Simulation summary

Formula, Space group, Theory, Result
NbRu₂Ta₂W, Cmmm, HSE06, cell volume V 191.3 Å³; number of formula units Z 2
BaCeO2F2, R3m, PBE, cell volume V (hexagonal axes) 304.7 Å³; number of formula units Z 3; volume per atom 16.93 Å³
CdPb₂SnTe₄, R3m, r²SCAN, cell volume V (hexagonal axes) 780.0 Å³; number of atoms in the cell 24
CoSO₄ (cobalt sulphate), Cmcm, r2SCAN+U, cell volume V (Z = 4) 268.1 Å³
F₆OsRb, R3̄m, MACE-MPA-0 (machine-learned potential), "cell volume V (hexagonal axes, 24 atoms) 442.1 Å³"
GeSi5C2, P3m1, MACE-MPA-0 (machine-learned potential), cell volume V (8 atoms) 120.6 Å³
anti-CdI2-type dititanium monoxide, -, MACE-MPA-0 (machine-learned potential), cell volume V 36.46 Å³; number of formula units Z 1
BiNZr₃, Cmcm, r²SCAN, cell volume V 379.6 Å³; number of formula units Z 4
AgAuLa₄Mg₆, Fmm2, r2SCAN+SOC, cell volume V 1292 Å³; number of formula units Z 4
CdGa2Se4, P-42m, HISS, cell volume V 180.3 Å³; number of formula units Z 1; volume per atom 25.76 Å³
IrNiZr₂, Amm2, PET-OMat-S (machine-learned potential), cell volume V (8 atoms) 142.4 Å³; volume per atom 17.80 Å³
As₅ISr₈, I4̄, r2SCAN+rVV10, cell volume V (Z = 2) 862.4 Å³
Ga₂Ni₇Sc₃, R3̄m, r²SCAN, cell volume V (hexagonal axes) 488.2 Å³; number of atoms in the cell 36
Hf4N, Cmce, r2SCAN+rVV10, cell volume V (Z = 4) 366.2 Å³; volume per atom 18.31 Å³
MnNi₈Pt₂, C2/m, SevenNet-0 (machine-learned potential), cell volume V (Z = 2) 260.7 Å³
PH3Cl2, R3m, r2SCAN+D4, "cell volume V (hexagonal axes, 18 atoms) 295.2 Å³"